Task: estimate the r2SCAN + spin-orbit coupling result for hole transport in Y<sub>3</sub>O<sub>3</sub>S [R-3] (remark: The undoped crystal's own electrons and holes change the coefficient by 10 μV/K or more up to 10¹⁸ per cm³ at 600 K and up to 10¹⁹ at 900 K, and the second set's often at heavier doping and lower temperature too. Those values, of which some even have their sign reversed, hang on the gap, and on giving electrons and holes the same relaxation time. r2SCAN usually makes a gap too narrow. HSE06 gives these bands a gap of 1.39 eV).
Answer: maximum PF/τ at 300 K 20 ×10¹⁰ W/(m K² s), maximum PF/τ at 600 K 23 ×10¹⁰ W/(m K² s) and maximum PF/τ at 900 K 23 ×10¹⁰ W/(m K² s)